Computed values

tetragonal Nb2Co2GaSb (I-42d) was studied in DFT (r2SCAN), where its G-modulus equals 94.7 GPa, its modulus of elasticity in tension equals 241 GPa, its Poisson's coefficient ν equals 0.27, its theoretical density equals 8.38 g/cc, its incompressibility K equals 177 GPa and its universal anisotropy index (5G_V/G_R + K_V/K_R − 6) equals 0.06.
orthorhombic Tl2RuO4 (Pnma) was studied in r2SCAN+U, where its G-modulus equals 7 GPa and its modulus of elasticity in tension equals 19 GPa.
Within DFT (r2SCAN), tetragonal NbV4Cr5 (P4/mmm) is found to have a G-modulus of 60.7 GPa, a modulus of elasticity in tension of 159 GPa, a Poisson's coefficient ν of 0.31, a theoretical density of 6.95 g/cc, an incompressibility K of 140 GPa and a universal anisotropy index (5G_V/G_R + K_V/K_R − 6) of 0.90.
Within DFT (r2SCAN), orthorhombic Sc3CuZn (Cmcm) is found to have a G-modulus of 41.7 GPa, a modulus of elasticity in tension of 106 GPa, a Poisson's coefficient ν of 0.27, a theoretical density of 4.56 g/cc and an incompressibility K of 77.4 GPa.
Within DFT (r2SCAN), tetragonal ZrTi2AuC (P4/mmm) is found to have a G-modulus of 111 GPa, a modulus of elasticity in tension of 274 GPa, a Poisson's coefficient ν of 0.24, a theoretical density of 8.35 g/cc, an incompressibility K of 173 GPa and a universal anisotropy index (5G_V/G_R + K_V/K_R − 6) of 0.23.
monoclinic Ni2Zn2Ga (C2/m) was studied in DFT (r2SCAN), where its G-modulus equals 49.7 GPa, its modulus of elasticity in tension equals 134 GPa, its Poisson's coefficient ν equals 0.35, its theoretical density equals 8.64 g/cc, its incompressibility K equals 150 GPa and its universal anisotropy index (5G_V/G_R + K_V/K_R − 6) equals 7.5.
Within DFT (r2SCAN), monoclinic CaTa4O8 (Cm) is found to have a G-modulus of 116 GPa, a modulus of elasticity in tension of 290 GPa, a Poisson's coefficient ν of 0.25, a theoretical density of 9.35 g/cc, an incompressibility K of 194 GPa and a universal anisotropy index (5G_V/G_R + K_V/K_R − 6) of 0.13.
Rb2(SH)I (P21/m) was studied in r2SCAN+rVV10, where its G-modulus equals 6 GPa and its modulus of elasticity in tension equals 15 GPa.
Within DFT (r2SCAN), Hf2Mn3Co (R-3m) is found to have a G-modulus of 87.3 GPa, a modulus of elasticity in tension of 211 GPa, a Poisson's coefficient ν of 0.21, a theoretical density of 10.5 g/cc, an incompressibility K of 120 GPa and a universal anisotropy index (5G_V/G_R + K_V/K_R − 6) of 0.13.
tetragonal Cu2InGaS4 (I-42m) was studied in r2SCAN+rVV10, where its G-modulus equals 32 GPa and its modulus of elasticity in tension equals 85 GPa.
hexagonal Cs3Fe2Cl9 (P63/mmc) was studied in r2SCAN+U+rVV10, where its G-modulus equals 9.4 GPa, its modulus of elasticity in tension equals 23.8 GPa, its Poisson's coefficient ν equals 0.26, its theoretical density equals 3.47 g/cc, its incompressibility K equals 16.8 GPa and its universal anisotropy index (5G_V/G_R + K_V/K_R − 6) equals 0.19.
monoclinic Ag2HgSiTe3Se (Cm) was studied in r2SCAN+rVV10, where its G-modulus equals 11.4 GPa, its modulus of elasticity in tension equals 31.0 GPa, its Poisson's coefficient ν equals 0.37, its theoretical density equals 6.42 g/cc, its incompressibility K equals 38.2 GPa and its universal anisotropy index (5G_V/G_R + K_V/K_R − 6) equals 1.7.